First-principles data

PBEsol run on Zn3SeTe2 [Imm2] finished: reciprocal of the direction-averaged inverse hole effective mass = 0.192 m_e, arithmetic mean of the Voigt and Reuss shear moduli = 25.50 GPa, VRH-averaged elastic modulus E = 66.17 GPa, Hill-averaged Poisson ratio = 0.297, longitudinal sound velocity vl (polycrystalline) = 3.955 km/s
PET-OMat-S (machine-learned potential) run on Bi3Zn2Ca2Sr2As [Cm, no. 8] finished: formation energy per atom = -0.74 eV atom⁻¹